Calculated properties

HSE06 gives InGaUCl6 (P-31c) a calculated energy gap of 2.45 eV. PET-OMat-S (machine-learned potential) gives LiHSe (Cc) a min. optical phonon freq. at Γ (imag. as negative) of 65.88 cm^-1. r2SCAN+U gives Mg30AlVO32 (P4/mmm) a saturation magnetization of 0.059 T and a degree of spin polarisation at the Fermi energy of 2 %. r2SCAN+rVV10 predicts that Sr3PbCl8 (I4/mmm) has a mean atomic volume of 28.0 Å³ per atom. r2SCAN+rVV10 gives Ni2FeSe6 (C2/m) a hull distance of 42 meV/atom, a cohesive energy Ec of 3.74 eV atom⁻¹ and a crystal density of 6.44 g/cm³. r2SCAN predicts that CdZnGa3As3S2 (Pmn21) has a mean atomic volume of 22.6 Å³ per atom. r2SCAN+SOC gives Zr2VMn3 (P63/mmc) a magnetization due to electron spin of 0.47 T. r2SCAN gives AgMgRhF6 (P-31c) (at 300 K) a median group velocity of heat-carrying phonons along the direction of highest thermal conductivity of 1.4 km/s and a median τ of heat-carrying phonons along the κ_max direction of 5.1 ps.